Computed values

compound	case	theory	CRTA Seebeck coefficient α at a p-type doping level of 10²¹ cm⁻³ and 600 K [μV K⁻¹]	conductivity mass for p-type doping of 10²¹ cm⁻³ at 600 K [m₀]	p-type Fermi surface complexity factor Nv*K* (10²¹ cm⁻³, 600 K)	p-type PF_max (600 K, τ = 10 fs) [μW/(cm K²)]	maximum p-type power factor along the best axis at 600 K (τ = 10 fs) [μW/(cm K²)]	best-to-worst-axis S²σ ratio at 600 K, at the hole concentration that maximizes the best-axis S²σ
marcasite-type RuP2	temperature: 600, bands: hse06, doping: 21	Boltzmann transport at a constant relaxation time (r²SCAN's bands fitted to HSE06's, with spin-orbit coupling)	92	0.46	6.6	48.7	84.0	2.6